Computed values

At the r²SCAN+rVV10 level, YAlTe$_2$ (Pm, monoclinic) (at T = 300 K) shows a lattice thermal conductivity κ$_L$ of an individual 100 nm crystallite along the a axis of 3.5 W/mK, a κ$_L$ along b in a single 100 nm grain of 3.4 W/mK and a single-grain lattice thermal conductivity κ$_l$ (c axis, 100 nm grain) of 2.2 W/mK.

According to r²SCAN, YTiO$_3$F (C2/m, monoclinic) (at T = 600 K) has a lattice thermal conductivity κ$_L$ of an individual 100 nm crystallite along the a axis of 1.9 W/mK, a κ$_L$ along b in a single 100 nm grain of 3.0 W/mK and a single-grain lattice thermal conductivity κ$_l$ (c axis, 100 nm grain) of 1.5 W/mK.

According to r²SCAN, MnV$_3$S$_8$ (P6$_3$mc, hexagonal) (at T = 300 K) has a lattice thermal conductivity κ$_L$ of an individual 100 nm crystallite along the a axis of 2.6 W/mK, a κ$_L$ along b in a single 100 nm grain of 2.6 W/mK and a single-grain lattice thermal conductivity κ$_l$ (c axis, 100 nm grain) of 2.2 W/mK.

At the r²SCAN+rVV10 level, LaCuTe$_2$ (P2$_1$/c, monoclinic) (at T = 300 K) shows a lattice thermal conductivity κ$_L$ of an individual 100 nm crystallite along the a axis of 0.83 W/mK, a κ$_L$ along b in a single 100 nm grain of 1.4 W/mK and a single-grain lattice thermal conductivity κ$_l$ (c axis, 100 nm grain) of 0.98 W/mK.

At the r²SCAN+rVV10 level, Cu$_2$Ga$_2$Te$_3$S (C2, monoclinic) (at T = 300 K) shows a lattice thermal conductivity κ$_L$ of an individual 100 nm crystallite along the a axis of 3.6 W/mK, a κ$_L$ along b in a single 100 nm grain of 3.9 W/mK and a single-grain lattice thermal conductivity κ$_l$ (c axis, 100 nm grain) of 3.8 W/mK.

According to r²SCAN, Mg$_2$Te$_3$O$_8$ (C2/c, monoclinic) (at T = 600 K) has a lattice thermal conductivity κ$_L$ of an individual 100 nm crystallite along the a axis of 1.8 W/mK, a κ$_L$ along b in a single 100 nm grain of 1.3 W/mK and a single-grain lattice thermal conductivity κ$_l$ (c axis, 100 nm grain) of 1.9 W/mK.

According to r²SCAN, Ba3Y(BO3)3 (R-3) (at 600 K) has a lattice thermal conductivity κ$_L$ of an individual 100 nm crystallite along the a axis of 0.89 W/mK, a κ$_L$ along b in a single 100 nm grain of 0.89 W/mK and a single-grain lattice thermal conductivity κ$_l$ (c axis, 100 nm grain) of 1.1 W/mK.

According to r²SCAN, MgHfO3 (R-3) (at 600 K) has a lattice thermal conductivity κ$_L$ of an individual 100 nm crystallite along the a axis of 3.1 W/mK, a κ$_L$ along b in a single 100 nm grain of 3.1 W/mK and a single-grain lattice thermal conductivity κ$_l$ (c axis, 100 nm grain) of 2.8 W/mK.

At the r²SCAN level, CaZr$_2$TeO$_8$ (Cmmm, orthorhombic) (at T = 600 K) shows a lattice thermal conductivity κ$_L$ of an individual 100 nm crystallite along the a axis of 4.7 W/mK, a κ$_L$ along b in a single 100 nm grain of 3.6 W/mK and a single-grain lattice thermal conductivity κ$_l$ (c axis, 100 nm grain) of 3.9 W/mK.

According to r²SCAN+rVV10, Bi$_2$WO$_4$(TeO$_3$)$_2$ (C2/c, monoclinic) (at T = 300 K) has a lattice thermal conductivity κ$_L$ of an individual 100 nm crystallite along the a axis of 1.4 W/mK, a κ$_L$ along b in a single 100 nm grain of 1.8 W/mK and a single-grain lattice thermal conductivity κ$_l$ (c axis, 100 nm grain) of 1.8 W/mK.

At the r²SCAN level, Ca2ZnPN (P21/m) (at 600 K) shows a lattice thermal conductivity κ$_L$ of an individual 100 nm crystallite along the a axis of 2.0 W/mK, a κ$_L$ along b in a single 100 nm grain of 2.7 W/mK and a single-grain lattice thermal conductivity κ$_l$ (c axis, 100 nm grain) of 1.4 W/mK.

At the r²SCAN level, PrY$_3$S$_6$ (P2$_1$/m, monoclinic) (at T = 300 K) shows a lattice thermal conductivity κ$_L$ of an individual 100 nm crystallite along the a axis of 1.6 W/mK, a κ$_L$ along b in a single 100 nm grain of 3.5 W/mK and a single-grain lattice thermal conductivity κ$_l$ (c axis, 100 nm grain) of 2.1 W/mK.

At the r²SCAN+U+rVV10 level, HfVBr$_6$ (P$\bar{3}$1m, trigonal) (at T = 600 K) shows a lattice thermal conductivity κ$_L$ of an individual 100 nm crystallite along the a axis of 0.26 W/mK, a κ$_L$ along b in a single 100 nm grain of 0.26 W/mK and a single-grain lattice thermal conductivity κ$_l$ (c axis, 100 nm grain) of 2.3 W/mK.

At the r²SCAN level, Sr$_5$Si$_2$N$_6$ (C2/c, monoclinic) (at T = 600 K) shows a lattice thermal conductivity κ$_L$ of an individual 100 nm crystallite along the a axis of 1.1 W/mK, a κ$_L$ along b in a single 100 nm grain of 0.97 W/mK and a single-grain lattice thermal conductivity κ$_l$ (c axis, 100 nm grain) of 1.0 W/mK.

At the r²SCAN+U level, CrBO3 (R-3c) (at 300 K) shows a lattice thermal conductivity κ$_L$ of an individual 100 nm crystallite along the a axis of 27 W/mK, a κ$_L$ along b in a single 100 nm grain of 27 W/mK and a single-grain lattice thermal conductivity κ$_l$ (c axis, 100 nm grain) of 26 W/mK.

According to r²SCAN, silver iron sulfide (I$\bar{4}$2d, tetragonal) (at T = 300 K) has a lattice thermal conductivity κ$_L$ of an individual 100 nm crystallite along the a axis of 0.86 W/mK, a κ$_L$ along b in a single 100 nm grain of 0.86 W/mK and a single-grain lattice thermal conductivity κ$_l$ (c axis, 100 nm grain) of 0.77 W/mK.

At the r²SCAN+rVV10 level, In$_5$As$_3$Se$_3$ (Pmm2, orthorhombic) (at T = 600 K) shows a lattice thermal conductivity κ$_L$ of an individual 100 nm crystallite along the a axis of 1.6 W/mK, a κ$_L$ along b in a single 100 nm grain of 0.72 W/mK and a single-grain lattice thermal conductivity κ$_l$ (c axis, 100 nm grain) of 0.88 W/mK.

At the r²SCAN+rVV10 level, WMoTeSe$_3$ (P$\bar{6}$m2, hexagonal) (at T = 300 K) shows a lattice thermal conductivity κ$_L$ of an individual 100 nm crystallite along the a axis of 19 W/mK, a κ$_L$ along b in a single 100 nm grain of 19 W/mK and a single-grain lattice thermal conductivity κ$_l$ (c axis, 100 nm grain) of 0.40 W/mK.

According to r²SCAN+U, BaMnAsO6 (P312) (at 600 K) (remark: metallic, and in good metals electrons carry most of the heat; the lattice part leaves out scattering by electrons, so may be too high) has a lattice thermal conductivity κ$_L$ of an individual 100 nm crystallite along the a axis of 2.4 W/mK, a κ$_L$ along b in a single 100 nm grain of 2.4 W/mK and a single-grain lattice thermal conductivity κ$_l$ (c axis, 100 nm grain) of 1.3 W/mK.

At the r²SCAN level, Al2(CN2)3 (R-3c) (at 300 K) shows a lattice thermal conductivity κ$_L$ of an individual 100 nm crystallite along the a axis of 9.5 W/mK, a κ$_L$ along b in a single 100 nm grain of 9.5 W/mK and a single-grain lattice thermal conductivity κ$_l$ (c axis, 100 nm grain) of 13 W/mK.

According to r²SCAN+rVV10, MgMnGa$_4$Se$_8$ (C2, monoclinic) (at T = 600 K) has a lattice thermal conductivity κ$_L$ of an individual 100 nm crystallite along the a axis of 1.6 W/mK, a κ$_L$ along b in a single 100 nm grain of 2.4 W/mK and a single-grain lattice thermal conductivity κ$_l$ (c axis, 100 nm grain) of 1.6 W/mK.

According to r²SCAN, Ca$_2$Cu$_3$O$_5$ (Cmmm, orthorhombic) (at T = 300 K) has a lattice thermal conductivity κ$_L$ of an individual 100 nm crystallite along the a axis of 7.1 W/mK, a κ$_L$ along b in a single 100 nm grain of 4.5 W/mK and a single-grain lattice thermal conductivity κ$_l$ (c axis, 100 nm grain) of 4.6 W/mK.

At the r²SCAN+rVV10 level, NbP$_2$S$_6$ (P1, triclinic) (at T = 300 K) shows a lattice thermal conductivity κ$_L$ of an individual 100 nm crystallite along the a axis of 3.3 W/mK, a κ$_L$ along b in a single 100 nm grain of 3.4 W/mK and a single-grain lattice thermal conductivity κ$_l$ (c axis, 100 nm grain) of 1.4 W/mK.

At the r²SCAN level, BaSrTi$_2$N$_4$ (P4mm, tetragonal) (at T = 600 K) shows a lattice thermal conductivity κ$_L$ of an individual 100 nm crystallite along the a axis of 3.7 W/mK, a κ$_L$ along b in a single 100 nm grain of 3.7 W/mK and a single-grain lattice thermal conductivity κ$_l$ (c axis, 100 nm grain) of 2.0 W/mK.